First-principles data

ZrScB24 (R-3m) was studied in r2SCAN meta-GGA, where its average net Bader charge per Sc atom equals 1.78 e, its average net Bader charge per Zr atom equals 1.99 e and its average net Bader charge per B atom equals -0.16 e.
Within r2SCAN meta-GGA, ZnSrGe (P-6m2) is found to have an average net Bader charge per Sr atom of 1.40 e, an average net Bader charge per Zn atom of -0.22 e and an average net Bader charge per Ge atom of -1.18 e.
WPaLi2O6 (P-1) was studied in r2SCAN meta-GGA, where its average net Bader charge per Li atom equals 0.90 e, its average net Bader charge per Pa atom equals 2.98 e, its average net Bader charge per W atom equals 2.88 e and its average net Bader charge per O atom equals -1.28 e.
Zn4CdSc5 (P4/mmm) was studied in r2SCAN meta-GGA, where its average net Bader charge per Sc atom equals 1.44 e, its average net Bader charge per Cd atom equals -1.34 e and its average net Bader charge per Zn atom equals -1.47 e.
Pa2N3H (C2/m) was studied in r2SCAN meta-GGA, where its average net Bader charge per Pa atom equals 2.59 e, its average net Bader charge per N atom equals -1.53 e and its average net Bader charge per H atom equals -0.58 e.
FeCaP2O7 (P21/c) was studied in r2SCAN+U, where its average net Bader charge per Ca atom equals 1.70 e, its average net Bader charge per Fe atom equals 1.52 e, its average net Bader charge per P atom equals 3.88 e and its average net Bader charge per O atom equals -1.57 e.
MnAgSe2 (P-3m1) was studied in r2SCAN meta-GGA, where its average net Bader charge per Ag atom equals 0.42 e, its average net Bader charge per Mn atom equals 1.18 e and its average net Bader charge per Se atom equals -0.80 e.
Within r2SCAN+rVV10, CuK3Cs2As2 (P63/mmc) is found to have an average net Bader charge per Cs atom of 0.63 e, an average net Bader charge per K atom of 0.73 e, an average net Bader charge per Cu atom of -0.33 e and an average net Bader charge per As atom of -1.56 e.
Within r2SCAN meta-GGA, PtNi8La2Ca (R-3m) is found to have an average net Bader charge per Ca atom of 1.35 e, an average net Bader charge per La atom of 1.29 e, an average net Bader charge per Ni atom of -0.34 e and an average net Bader charge per Pt atom of -1.21 e.
CuIr5Y6 (Immm) was studied in r2SCAN meta-GGA, where its average net Bader charge per Y atom equals 1.67 e, its average net Bader charge per Ir atom equals -1.83 e and its average net Bader charge per Cu atom equals -0.85 e.
Within r2SCAN meta-GGA, NbTi3C2P2 (P3m1) is found to have an average net Bader charge per Ti atom of 1.64 e, an average net Bader charge per Nb atom of 1.57 e, an average net Bader charge per C atom of -1.93 e and an average net Bader charge per P atom of -1.32 e.
In2Mg2La (P4/nmm) was studied in r2SCAN meta-GGA, where its average net Bader charge per La atom equals 1.36 e, its average net Bader charge per Mg atom equals 1.36 e and its average net Bader charge per In atom equals -2.04 e.